Simulation summary

The 189Os Mössbauer resonance in AlOsTaMg (F-43m, #216) was studied in r2SCAN, where its isomer shift against a source of ¹⁸⁹Ir (Os) equals -0.69 mm/s and its quadrupole coupling (Os) equals 0.00 mm/s.